compound & functional & unit cell volume (hexagonal axes) [Å³] & number of atoms in the cell \\
\hline
R8 germanium & PET-OMat-S (machine-learned potential) & 520.3 & 24 \\